{"formula": "InScAl2N4", "sg": "I-4m2", "xc": "MACE-MPA-0 (machine-learned potential)", "volume of the unit cell [Å³]": 168.0, "number of atoms in the cell": 16}
{"formula": "As4Ga3AlN8", "sg": "P-4", "xc": "PET-MAD-S 1.6 (machine-learned potential)", "unit cell volume [Å³]": 198.4, "number of formula units Z": 1, "volume per atom [Å³]": 12.40}
{"formula": "GaAl2B2N5", "sg": "Cm", "xc": "hybrid DFT (HSE06)", "cell volume V [Å³]": 171.7, "number of formula units Z": 2}
{"formula": "L12 Fe3Ni", "sg": "Pm-3m, No. 221", "xc": "DFT (r2SCAN)", "volume of the unit cell (Z = 1) [Å³]": 46.64, "volume per atom [Å³]": 11.66}
{"formula": "BiGaO4", "sg": "P2/c, No. 13", "xc": "hybrid DFT (HSE06)", "volume of the conventional unit cell (12 atoms) [Å³]": 136.2}
{"formula": "ordered Ga0.8Al0.2P0.2As0.8", "sg": "I-4m2, No. 119", "xc": "PBE+D3", "unit cell volume [Å³]": 459.8, "number of atoms in the cell": 20}
{"formula": "KZr3O6", "sg": "Cm, No. 8", "xc": "DFT (r2SCAN)", "unit cell volume (Z = 2) [Å³]": 270.3}
{"formula": "MgWMoN4H2", "sg": "P3m1, No. 156", "xc": "r2SCAN+rVV10", "volume of the unit cell (9 atoms) [Å³]": 78.48}
{"formula": "MgPb4Te2S2Se", "sg": "C2/m, No. 12", "xc": "DFT (PBEsol)", "unit cell volume [Å³]": 551.6, "number of formula units Z": 2, "volume per atom [Å³]": 27.58}
{"formula": "Ti3Cr3BP2", "sg": "P-62m, No. 189", "xc": "DFT (r2SCAN)", "cell volume [Å³]": 110.4, "number of formula units Z": 1}
{"formula": "Mn4C3O", "sg": "R-3m, No. 166", "xc": "hybrid DFT (HSE06)", "cell volume (hexagonal axes, 24 atoms) [Å³]": 227.4}
{"formula": "BaCe2O4", "sg": "Pnma", "xc": "DFT (r2SCAN)", "unit-cell volume [Å³]": 486.1, "number of atoms in the cell": 28}
{"formula": "Li7TaO6", "sg": "R3, No. 146", "xc": "DFT (PBEsol)", "unit cell volume (hexagonal axes, Z = 3) [Å³]": 382.5, "volume per atom [Å³]": 9.107}
{"formula": "Au4Ag2Cd3", "sg": "C2/m", "xc": "PET-OMAD-S (machine-learned potential)", "conventional cell volume [Å³]": 317.5, "number of formula units Z": 2, "volume per atom [Å³]": 17.64}
{"formula": "IrS2", "sg": "Fd-3m, No. 227", "xc": "r2SCAN+rVV10", "unit cell volume (Z = 16) [Å³]": 921.6, "volume per atom [Å³]": 19.20}
{"formula": "ordered CdSe0.5Te0.5", "sg": "P4/nmm, No. 129", "xc": "DFT (PBEsol)", "cell volume [Å³]": 196.9, "number of atoms in the cell": 8}
{"formula": "YAm2O6", "sg": "Immm, No. 71", "xc": "DFT (r2SCAN)", "cell volume [Å³]": 228.6, "number of formula units Z": 2}
{"formula": "BiPdTe", "sg": "P6_3/mmc, No. 194", "xc": "r2SCAN+rVV10", "unit-cell volume [Å³]": 148.7, "number of atoms in the cell": 6}
{"formula": "PtSeBr2", "sg": "P2_1/m, No. 11", "xc": "rVV10", "volume of the unit cell (Z = 2) [Å³]": 208.5}
{"formula": "Mg2LaY3", "sg": "P4/mmm", "xc": "hybrid DFT (HSE06)", "volume of the unit cell [Å³]": 184.4, "number of formula units Z": 1}
{"formula": "ZrS", "sg": "P63/mmc", "xc": "DFT-LDA", "unit cell volume (Z = 2) [Å³]": 66.86}
{"formula": "BaPtZn2", "sg": "Cmcm", "xc": "DFT (r2SCAN)", "volume of the conventional unit cell [Å³]": 374.2, "number of formula units Z": 4}
{"formula": "Tl2TeCl6", "sg": "Fm-3m, No. 225", "xc": "DFT (r2SCAN)", "unit cell volume (Z = 4) [Å³]": 1039}
{"formula": "Mg2MnGaAl2", "sg": "C2/m, No. 12", "xc": "DFT (PBE)", "unit cell volume (24 atoms) [Å³]": 402.2, "volume per atom [Å³]": 16.76}